DFT results

Calculations on Cu2ScInS3Te (P1) with r2SCAN yield a cell volume (Z = 1) of 180.8 Å³ and a volume per atom of 22.60 Å³.
With HSE06, we obtain for NaBiSTe (R3m) a cell volume V (hexagonal axes) of 337.8 Å³, a number of formula units Z of 3 and a volume per atom of 28.15 Å³.
With r2SCAN+rVV10, we obtain for BiAuHfTe4 (P63mc) a conventional cell volume of 441.4 Å³ and a number of formula units Z of 2.
Calculations on Cs₂CuAuBr₆ (I4/mmm) with MACE-MPA-0 (machine-learned potential) yield a cell volume V (Z = 2) of 715.3 Å³ and a volume per atom of 35.76 Å³.
With r2SCAN, we obtain for LaMoSbO₆ (P2₁/m) a unit cell volume of 311.9 Å³ and a number of atoms in the cell of 18.
Calculations on alpha-MoB with r2SCAN yield a unit cell volume (16 atoms) of 164.9 Å³ and a volume per atom of 10.31 Å³.
Calculations on NiSi₃P₂ (P1) with r2SCAN yield a unit cell volume of 188.2 Å³ and a number of atoms in the cell of 12.
With r2SCAN+rVV10, we obtain for As₂Te₂Se (P2₁/c) a conventional cell volume (Z = 4) of 594.6 Å³.
Calculations on ZnGa₃N₄ (P4̄3m) with BEEF-vdW yield a unit cell volume (8 atoms) of 96.44 Å³.
With r2SCAN, we obtain for Ca₃Au₂Zn₄ (C2/m) a cell volume V (Z = 2) of 391.5 Å³ and a volume per atom of 21.75 Å³.
With r2SCAN+rVV10, we obtain for α-PbO (P4/nmm) a volume of the unit cell of 79.32 Å³ and a number of atoms in the cell of 4.
With r2SCAN+rVV10, we obtain for NbO(SeO₃)F (P2₁/m) a cell volume of 203.0 Å³ and a number of formula units Z of 2.
With MACE-MPA-0+D3(BJ) (machine-learned potential), we obtain for ZnSn₂O₅ (Cmcm) a cell volume of 425.7 Å³ and a number of atoms in the cell of 32.
Calculations on La₂Sb (I4/mmm) with PBEsol yield a cell volume V (Z = 4) of 376.6 Å³.
With MS0, we obtain for AuPbBi (P3m1) a volume of the unit cell of 84.52 Å³ and a number of atoms in the cell of 3.
Calculations on CuInSO (C2/m) with PBEsol yield a cell volume V of 277.8 Å³ and a number of atoms in the cell of 16.
With r2SCAN, we obtain for MgCdTe₂ (P3̄m1) a volume of the conventional unit cell of 329.2 Å³ and a number of atoms in the cell of 12.
Calculations on CdMgZn₄Se₆ (P3m1) with r2SCAN+D4 yield a cell volume V of 288.1 Å³ and a number of atoms in the cell of 12.
With PBEsol, we obtain for Fe₂Pt₃Cu (P4/mmm) a cell volume (Z = 1) of 80.06 Å³.
Calculations on SrPrEuNbO₆ (P1̄) with r2SCAN+rVV10 yield a unit cell volume (Z = 2) of 293.0 Å³.
Calculations on LuCrB₄ (Pbam) with PBE yield a cell volume (Z = 4) of 225.6 Å³.
Calculations on Hf₃SnO₈ (P1̄) with PBEsol yield a unit cell volume of 331.2 Å³, a number of atoms in the cell of 24 and a volume per atom of 13.80 Å³.
With PBEsol, we obtain for Rb₃HCl₂ (P3̄m1) a unit cell volume (Z = 1) of 193.8 Å³ and a volume per atom of 32.31 Å³.
With r2SCAN, we obtain for PrTa₃O₉ (P2₁/m) a unit cell volume of 338.3 Å³, a number of formula units Z of 2 and a volume per atom of 13.01 Å³.
Calculations on antifluorite Na₂Te with r2SCAN yield a unit cell volume (Z = 4) of 385.7 Å³ and a volume per atom of 32.14 Å³.
Calculations on Al3N2Sb (P3m1) with PBE yield a volume of the unit cell (6 atoms) of 94.35 Å³.
With r2SCAN, we obtain for CrMn2As2 (C2/m) a unit cell volume of 183.4 Å³, a number of atoms in the cell of 10 and a volume per atom of 18.34 Å³.
Calculations on Rb₄SnS₄ (P4̄3m) with PET-MAD-S 1.6 (machine-learned potential) yield a unit cell volume of 306.3 Å³ and a number of formula units Z of 1.
With r2SCAN, we obtain for AlB2-type WB2 (P6/mmm) a unit-cell volume of 26.28 Å³, a number of atoms in the cell of 3 and a volume per atom of 8.759 Å³.
Calculations on PbGaO(BO₃) (Pnma) with HSE06 yield a volume of the conventional unit cell (Z = 4) of 349.2 Å³.
With r2SCAN+rVV10, we obtain for Mn₅PtAs₂ (P4̄m2) a volume of the conventional unit cell of 244.2 Å³, a number of atoms in the cell of 16 and a volume per atom of 15.26 Å³.
Calculations on Rh₂Pd₃Pt₃ (C222) with r2SCAN yield a volume of the conventional unit cell (Z = 2) of 236.4 Å³.